α-magnesium hydride (#136) by DFT-PBEsol -> cell volume (6 atoms) 60.27 Å³, volume per atom 10.04 Å³
silver niobate (AgNbO3) (#14) by DFT (r2SCAN) -> unit cell volume 244.7 Å³, number of atoms in the cell 20, volume per atom 12.23 Å³
AgMgLa (#187) by DFT (r2SCAN) -> volume of the conventional unit cell 77.61 Å³, number of formula units Z 1
AlAs2GaN4 (I-4) by DFT (r2SCAN) -> unit-cell volume 209.5 Å³, number of atoms in the cell 16
LiCsTeBr5Cl (#1) by DFT-PBEsol -> unit cell volume (9 atoms) 330.9 Å³
GaCuHfSc (#216) by DFT (r2SCAN) -> volume of the unit cell 281.3 Å³, number of atoms in the cell 16
SnAl2Au2 (#164) by DFT (r2SCAN) -> unit cell volume (Z = 1) 102.1 Å³
CaY2ZrN4 (P2/m) by DFT (r2SCAN) -> cell volume (8 atoms) 111.1 Å³
Ga3In2Sb2As3 (#44) by DFT (r2SCAN) -> unit-cell volume 548.6 Å³, number of formula units Z 2
technetium tetrabromide (TcBr4) (#139) by r2SCAN+rVV10 -> conventional cell volume 281.5 Å³, number of atoms in the cell 10
InTi3C2 MAX phase by DFT (r2SCAN) -> unit cell volume 160.6 Å³, number of atoms in the cell 12
W3B2C2 (#194) by DFT (r2SCAN) -> unit-cell volume 140.4 Å³, number of formula units Z 2, volume per atom 10.03 Å³
Sc3O4 (#15) by DFT (r2SCAN) -> volume of the conventional unit cell (Z = 8) 701.7 Å³
SnCs2OS2 (#12) by r2SCAN+rVV10 -> volume of the unit cell (Z = 4) 785.8 Å³
τ-boride Co21Ti2B6 by DFT (r2SCAN) -> unit cell volume (Z = 4) 1131 Å³, volume per atom 9.750 Å³
Zn6S5Se (C2/m) by DFT-PBEsol -> unit cell volume (Z = 2) 389.2 Å³, volume per atom 16.21 Å³
TeI3Cl (#31) by optB86b-vdW -> volume of the conventional unit cell 389.5 Å³, number of atoms in the cell 10, volume per atom 38.95 Å³
Rb2AgAuCl4 (Fmmm) by r2SCAN+rVV10 -> cell volume V (32 atoms) 915.2 Å³
LaPbO2F (#11) by hybrid DFT (HSE06) -> unit cell volume (10 atoms) 200.6 Å³
In4NPAs2 (Cm) by DFT (r2SCAN) -> unit cell volume 384.9 Å³, number of formula units Z 2
ZnAuLa (#62) by DFT (r2SCAN) -> cell volume V (12 atoms) 273.5 Å³, volume per atom 22.79 Å³
Al2BiSe5 (#12) by r2SCAN+rVV10 -> unit cell volume (32 atoms) 864.3 Å³
CsFeMoO5 (P31) by DFT (r2SCAN) -> volume of the conventional unit cell (24 atoms) 511.4 Å³, volume per atom 21.31 Å³
GaIn2S (#63) by DFT-PBEsol -> conventional cell volume (Z = 4) 351.0 Å³